Computed values

With GFN1-xTB (tight binding), we obtain for hexagonal close-packed elemental tin a unit cell volume (2 atoms) of 40.07 Å³.
With PET-OMat-S (machine-learned potential), we obtain for Ce2Pt2In [P4/mbm] a unit cell volume (10 atoms) of 232.2 Å³.
Calculations on Nb3Zr2W3 [Immm] with PBEsol yield a unit cell volume (16 atoms) of 281.6 Å³.
With PET-MAD-S 1.6 (machine-learned potential), we obtain for AgAu2Sn [F-43m] a unit cell volume of 307.2 Å³ and a number of formula units Z of 4.
With PBEsol, we obtain for Sr2Zn3Ge5 [P-4m2] a unit cell volume of 208.3 Å³ and a number of atoms in the cell of 10.
Calculations on Y2ZnAlC [P4/mmm] with HSE06 yield a unit cell volume of 96.92 Å³ and a number of formula units Z of 1.
Calculations on Na2YBiSe4 [P2/m] with B3PW91 yield a unit cell volume of 213.0 Å³, a number of formula units Z of 1 and a volume per atom of 26.62 Å³.
Calculations on LiMgAlSi3As6 [P21] with r2SCAN yield a unit cell volume (48 atoms) of 1068 Å³ and a volume per atom of 22.25 Å³.
Calculations on NbMo [Cmmm] with PBE yield a unit cell volume of 67.04 Å³ and a number of atoms in the cell of 4.
Calculations on W3ReSe6Te2 [Pmm2] with PBE+D3(BJ) yield a unit cell volume (12 atoms) of 251.6 Å³.
With PET-MAD-S 1.6 (machine-learned potential), we obtain for ordered ZnSe0.75Te0.25 [Cm] a unit cell volume (16 atoms) of 387.0 Å³.
With r2SCAN, we obtain for antimony arsenide [R-3m] a unit cell volume (hexagonal axes, Z = 6) of 353.4 Å³.